{"formula": "glassy Nb2O5-doped HfO2 (5.3 mol% Nb2O5)", "xc": "r2SCAN+rVV10", "remark": "a learned potential made the glass", "density ρ [g/cm3]": 9.15}
{"formula": "La2Cu2Te3Se", "sg": "P-1", "xc": "r²SCAN", "E_f [eV atom⁻¹]": -1.29}
{"formula": "KTl2IrBr8", "sg": "P2/m", "xc": "r2SCAN+rVV10", "volume per atom [A^3/atom]": 31.2}
{"formula": "copper(II) hexafluoroarsenate", "sg": "P-1", "xc": "r2SCAN+rVV10", "elastic tensor component C24 [GPa]": 2.3, "elastic tensor component C25 [GPa]": -0.6, "elastic tensor component C26 [GPa]": 10.1, "elastic tensor component C34 [GPa]": 1.6, "elastic tensor component C35 [GPa]": 1.0, "elastic tensor component C36 [GPa]": -2.9}